Calculated properties

TaNb6Sb in Pm-3, No. 200 by DFT (r2SCAN) → Sb 5p orbital occupancy per atom 3.4, occupied Sb 5p band centre relative to EF -4.31 eV
LaPt3Ga4 in P4/mmm, No. 123 by DFT (r2SCAN) → La 5d orbital occupancy per atom 2.0, occupied La 5d band centre relative to EF -2.75 eV, La 4f orbital occupancy per atom 0.2, occupied La 4f band centre relative to EF -2.04 eV, Pt 5d orbital occupancy per atom 9.0, occupied Pt 5d band centre relative to EF -3.74 eV
YCoRuP2 in I-4m2, No. 119 by DFT (r2SCAN) → Y 4d orbital occupancy per atom 2.3, occupied Y 4d band centre relative to EF -3.57 eV, Co 3d orbital occupancy per atom 8.0, occupied Co 3d band centre relative to EF -2.25 eV, Ru 4d orbital occupancy per atom 7.5, occupied Ru 4d band centre relative to EF -3.54 eV
K3Ag3CdBr8 in R-3m, No. 166 by r2SCAN+rVV10 → Br 4p orbital occupancy per atom 5.7, centre of gravity of the occupied Br 4p states with respect to the top of the valence band -2.13 eV